Formula & Symmetry & Method & Plasma energy ħω_p (r2SCAN) [eV] & r2SCAN resistivity of a square wire of width 8 nm at 300 K [μΩ·cm] & ρph(77 K) from Ziman's formula with r2SCAN [μΩ·cm] & Drude relaxation time at 300 K (r2SCAN) [fs] & Temperature coefficient of the phonon-limited resistivity at 300 K in r2SCAN [% per K] & Maximum-to-minimum directional resistivity ratio from the r²SCAN functional \\
\hline
HfTi5N6 & C2/m, #12 & DFT (r2SCAN) & 6.65 & 31.0 & 2.06 & 4.8 & 0.422 & 1.12 \\